We ran r2SCAN on YAuZn [Pnma] and found that its Y 4d orbital occupancy per atom is 2.3, its occupied Y 4d band centre relative to EF is -2.40 eV, its Au 5d orbital occupancy per atom is 9.6, its occupied Au 5d band centre relative to EF is -5.08 eV, its Zn 3d orbital occupancy per atom is 10 and its occupied Zn 3d band centre relative to EF is -7.41 eV.